Simulation summary

According to GGA-PBEsol, the point defect Mn_V in corundum-type V2O3 [R-3c] (1 in 16) (remark: doubtful) has a near-Fermi-level density of states (DOS, window half-width ≈ 0.4 eV) of 0.577 states/eV per atom, a spin polarisation near the Fermi level of 21.58 %, a total magnetic moment per cell of 17.57 μ_B and a largest local spin magnetic moment μ_spin of 3.061 μ_B.

At the r²SCAN level, HfZrCu [P4/mmm] shows a single-crystal elastic constant C11 of 201 GPa, a single-crystal elastic constant C12 of 68.8 GPa, a single-crystal elastic constant C13 of 94.8 GPa, a single-crystal elastic constant C33 of 166 GPa, a single-crystal elastic constant C44 of 68.7 GPa and a single-crystal elastic constant C66 of 41.9 GPa.

According to r²SCAN, LaYC3 [I213] has a Vzz at the La nucleus of -11.5 ×10²¹ V/m², a lanthanum electric field gradient (EFG) asymmetry parameter of 0.00, a magnitude of the La quadrupole coupling constant of 57.5 MHz, a highest NQR transition frequency for La of 12.3 MHz, a Vzz at the Y nucleus of -5.10 ×10²¹ V/m² and an yttrium electric field gradient (EFG) asymmetry parameter of 0.00.

At the GGA-PBEsol level, Hf3CdHg2Ga6 [C2/m] (at 12 GPa) shows an atomic volume of 16.2 Å³/atom.